Simulation summary

| formula | symmetry | system | functional | WF [eV] |
|---|---|---|---|---|
| ZrCuSiAs | P4/nmm | (110) surface | r2SCAN meta-GGA | 4.21 |
| Y3SiS2 | Immm | (011) surface, ending in S over Y and S | r2SCAN meta-GGA | 3.96 |